DFT results

Crystal, Functional, Remark, Work per unit area to separate the interface into two free surfaces [J/m2]
P6/mmm LaCu2(0001) on Fm-3m MgO(100), r2SCAN+rVV10, this method failed a lab check: work of separation, 0.835